Crystal & Symmetry & System & Theory & Static permittivity, as AMSET was given it & Polar phonon's effective energy [meV] \\
\hline
Ca7Sn2Bi2 & R-3m & temperature: 900, bands: hse06, carriers: holes, doping: 19 & phonons at Γ and the response to a field (r2SCAN) & 15.5 & 21 \\
Bi4MgTe7 & P-3m1 & - & phonons at Γ and the response to a field (r2SCAN+rVV10) & 58.7 & 17 \\
Th3P4 & I-43d & temperature: 600, bands: hse06, carriers: electrons, doping: 19 & phonons at Γ and the response to a field (r2SCAN) & 34.4 & 36 \\
HgZn2Se3 & Imm2 & temperature: 300, bands: hse06, carriers: holes, doping: 19 & phonons at Γ and the response to a field (r2SCAN) & 13.4 & 18 \\
Cu2O & Pn-3m & temperature: 600, bands: hse06, carriers: holes, doping: 21 & phonons at Γ and the response to a field (r2SCAN) & 9.2 & 51 \\
Au3Ge5P6 & I-43m & temperature: 900, bands: hse06, carriers: electrons, doping: 19 & phonons at Γ and the response to a field (r2SCAN+rVV10) & 23.3 & 11 \\
TiGeO4 & Cmmm & - & phonons at Γ and the response to a field (r2SCAN) & 56.1 & 85 \\
LaSb3S6 & P21/m & - & phonons at Γ and the response to a field (r2SCAN+rVV10) & 43.7 & 23 \\